{"formula": "KNa4FeO4", "sg": "Pbca", "xc": "r2SCAN+U", "electron effective mass m* [m₀]": 0.53}
{"formula": "Ca(001)–CaF2(110) interface", "xc": "r2SCAN+rVV10", "remark": "this method failed a lab check: a work of adhesion's change between two substrates", "work of separation W_sep [J m-2]": 0.48, "adhesion energy Wad (capped at twice the metal's surface energy) [J m-2]": 0.48, "equilibrium wetting angle θeq [°]": 97}
{"formula": "HfZrPb4", "sg": "P-1", "xc": "OFR2", "density of states N(E) averaged over approximately EF ± 0.4 eV [states/eV per atom]": 0.425, "enthalpy of mixing ΔH_mix from the Cmcm end members ZrPb2 and HfPb2 [meV atom⁻¹]": 0.309}
{"formula": "ScCu2Ga on O-terminated diamond(001)", "xc": "r2SCAN", "interfacial energy [J m-2]": -3.44}